Co3NiB4 in Pm was studied in DFT (r2SCAN), where its interband ε2 (3 eV) equals 9.2 and its interband ε2 (5 eV) equals 11.
YNi4Ga in Cmmm was studied in DFT (r2SCAN), where its interband ε2 (3 eV) equals 9.5 and its interband ε2 (5 eV) equals 6.1.
TaNi2Pd in I4/mmm was studied in DFT (r2SCAN), where its interband ε2 (0.5 eV) equals 2.0, its interband ε2 (0.75 eV) equals 10, its interband ε2 (1 eV) equals 17, its interband ε2 (1.25 eV) equals 21, its interband ε2 (1.5 eV) equals 26 and its interband ε2 (2 eV) equals 30.
Within DFT (r2SCAN), hexagonal Hf₄N₃S in #194 is found to have an interband ε2 (3 eV) of 4.2 and an interband ε2 (5 eV) of 5.1.